Simulation summary

Compound; Symmetry; System; Functional; Remark; Result; experimental value
KCu4Se3; P4/mmm; -; DFT (r2SCAN); -; "400–700 nm absorption cross section per volume of a sphere in water in the small-particle limit 6.3 μm²/μm³; 700–1350 nm absorption cross section per volume of a sphere in water in the small-particle limit 11 μm²/μm³"; -
Na2YTiS4; P2/m; -; r2SCAN shifted to the HSE06 gap; -; "refractive index n for 589 nm light polarised at 36° to the c axis 2.24; refractive index at 589 nm for light polarized at 17° to a 3.11; refractive index at 589 nm for light polarized along b 3.30"; -
C2H4FNS; P-1; at 3 GPa; PET-OMAD-S+D3(BJ) (machine-learned potential); -; volume 9.0 Å³/atom; -
a-Si60H40 (density 2.170 g/cm³); -; -; r2SCAN+rVV10; a learned potential made the glass; "average Born effective charge of H -0.62 e; average Born effective charge of Si 0.41 e"; -
La2AgInTe5; Cmc21; -; r2SCAN+rVV10; -; "distance to the convex hull 49 meV/atom; cohesive energy of the solid 4.12 eV atom⁻¹; density 6.76 g/cm³; E_form (SOC) -1.139 eV atom⁻¹"; -
CrSnAsO6; P42nm; -; r2SCAN+U; -; "frequency of the highest phonon mode 817 cm^-1; phonon band centre 428 cm^-1; Debye characteristic temperature from the first moment of the phonon spectrum 822 K; maximum phonon gap 61 cm^-1; phonon zero-point energy EZP 79.6 meV/atom; specific isochoric heat capacity cv at T = 298 K 0.459 J/g·K"; -
NbIr3; P63/mmc; -; rev-vdW-DF2; doubtful: it includes the strain energy of another functional's geometry; formation energy from the elements -0.61 eV atom⁻¹; -
ScAlN2; P3m1; at 7.5 GPa; DFT (r2SCAN); without LO-TO splitting; highest optical phonon frequency at Γ 716 cm^-1; -
CaAl2O4 (calcium monoaluminate); P21/m; (010) facet, CaAl2O4-terminated, with CaAl2O4 beneath; DFT (r2SCAN); -; "Δz of surface Ca (positive away from the slab center) 0.04 Å; Δz of surface O (positive away from the slab center) 0.03 Å"; -
Sb2Se3 (antimony(III) selenide); P21/m; -; DFT-PBEsol; -; "b-axis length 3.987 Å; unit cell dimension c 10.53 Å; density 5.616 g/cm³; average nearest-neighbor distance ⟨dNN⟩ 2.737 Å; conventional unit-cell parameter β 97.93 °"; Sb2Se3 (orthorhombic, Pnma): density 5.81 g/cm³ (298 K)
film of TiN(001) on HfO2(001) (baddeleyite structure); -; -; r2SCAN+rVV10; this method failed a lab check: a work of adhesion's change between two substrates; "work of interfacial separation per unit area 1.07 J m-2; work of adhesion Wad (at most 2γ_metal) 1.07 J m-2; Young–Dupré contact angle 113 °"; -
Ir2NbGa; P4/mmm; -; DFT (r2SCAN); -; "ε2 at 0.5 eV excluding the intraband (Drude) term 16; ε2 at 0.75 eV excluding the intraband (Drude) term 13; ε2 at 1 eV excluding the intraband (Drude) term 7.9; ε2 at 1.25 eV excluding the intraband (Drude) term 6.8; ε2 at 1.5 eV excluding the intraband (Drude) term 9.7; ε2 at 2 eV excluding the intraband (Drude) term 19"; -